First-principles data

| crystal | symmetry | case | method | result | experimental value |
|---|---|---|---|---|---|
| Y5Rh6In | Immm | - | r2SCAN | energy above the convex hull 13 meV/atom; E$_{coh}$ 5.48 eV atom⁻¹; density of states at the Fermi level 0.39 per eV per atom; unenhanced Sommerfeld coefficient γ 11.0 mJ/(mol K²); calculated density 8.46 g/cm3 | - |
| tetragonal ordered Ga$_{0.2}$Al$_{0.8}$P | #119 | - | PBEsol | lowest optical phonon frequency at Γ (imaginary shown as negative) 85.46 cm-1; average ε$_{∞}$ 8.771; mean linear expansion coefficient α at 300 K 2.688 ×10⁻⁶ K⁻¹; Grüneisen parameter at 300 K 0.410; C$_{p}$(300 K) 41.78 J/(mol K); standard entropy at 298.15 K 46.02 J/(mol K) | - |
| monoclinic Nb$_{7}$S$_{12}$ | #12 | nanosheet, 2-layer slab | PBEsol+DMFT | γ 55.82 mJ/(mol K²) | - |
| rhombohedral Bi$_{2}$Ge$_{3}$Te$_{6}$ | #160 | - | r2SCAN+rVV10 | isochoric heat capacity C$_{V}$ at T = 50 K 155 J/(mol K); isochoric heat capacity C$_{V}$ at T = 100 K 231 J/(mol K); isochoric heat capacity C$_{V}$ at T = 200 K 262 J/(mol K); isochoric heat capacity C$_{V}$ at T = 298 K 268 J/(mol K); isochoric heat capacity C$_{V}$ at T = 600 K 273 J/(mol K); isochoric heat capacity C$_{V}$ at T = 1000 K 274 J/(mol K) | - |
| orthorhombic Pd$_{5}$La | #65 | - | r2SCAN | energy above the convex hull 61 meV/atom; E$_{coh}$ 4.61 eV atom⁻¹; density of states at the Fermi level 0.38 per eV per atom; unenhanced Sommerfeld coefficient γ 5.34 mJ/(mol K²); calculated density 10.7 g/cm3 | - |
| Chevrel phase Mo$_{6}$LuS$_{8}$ | - | - | r2SCAN | energy above the convex hull 0.0 meV/atom; E$_{coh}$ 5.15 eV atom⁻¹; density of states at the Fermi level 0.36 per eV per atom; unenhanced Sommerfeld coefficient γ 12.8 mJ/(mol K²); calculated density 6.20 g/cm3 | - |
| Ti4Fe2As3 | Amm2 | - | PBEsol+DMFT | γ 55.368 mJ/(mol K²) | - |
| HfZrTi2Al3 | Amm2 | - | PBEsol+DMFT | γ 10.976 mJ/(mol K²) | - |
| orthorhombic SnCuNi | #74 | at 4.5 gigapascals | PBEsol+DMFT | γ 5.172 mJ/(mol K²) | - |
| hexagonal InTi$_{4}$MgN$_{2}$ | #187 | - | PBEsol+DMFT | γ 14.768 mJ/(mol K²) | - |
| monoclinic Rh$_{2}$Ni$_{6}$W | #12 | - | r2SCAN | energy above the convex hull 64 meV/atom; E$_{coh}$ 5.23 eV atom⁻¹; density of states at the Fermi level 0.92 per eV per atom; unenhanced Sommerfeld coefficient γ 19.53 mJ/(mol K²); calculated density 11.53 g/cm3; formation enthalpy with spin-orbit coupling -0.034 eV atom⁻¹ | - |
| orthorhombic Mn$_{3}$K$_{2}$Te$_{4}$ | #72 | - | r2SCAN+rVV10 | phonon entropy at 50 K 75.6 J/(mol K); phonon entropy at 100 K 176.4 J/(mol K); phonon entropy at 200 K 311.4 J/(mol K); phonon entropy at 298 K 396.9 J/(mol K); phonon entropy at 600 K 551.7 J/(mol K); phonon entropy at 1000 K 666.0 J/(mol K) | - |
| Ti5GeSi2 | I4/mcm | - | r2SCAN+DMFT at 600 K with a fixed double counting | proportion of states on the magnetic ions at the poorer edge of the DMFT band gap, defined as 0 if the gap is absent or set by a broad band 0.00 %; electronic heat capacity coefficient by DMFT 22.56 mJ/(mol K²) | - |
| A15 AuV$_{3}$ | - | - | PBEsol+DMFT | γ 38.256 mJ/(mol K²) | - |
| SiC | Pnnm | - | PET-OMAD-S (machine-learned potential) | lowest optical phonon frequency at Γ (imaginary shown as negative) 184.9 cm-1; mean linear expansion coefficient α at 300 K 3.000 ×10⁻⁶ K⁻¹; Grüneisen parameter at 300 K 0.798; C$_{p}$(300 K) 28.78 J/(mol K); standard entropy at 298.15 K 18.876 J/(mol K) | SiC (phase not stated): linear thermal expansion coefficient 4.8 10⁻⁶/K (ceramic, sintered), Grüneisen parameter 0.76 (300 K), heat capacity 28.4 J/(mol K) (CVD material), standard entropy 16.6 J/(mol K) (298 K) |
| tetragonal Ni$_{8}$CrV | #83 | - | PBEsol+DMFT | γ 41.13 mJ/(mol K²) | - |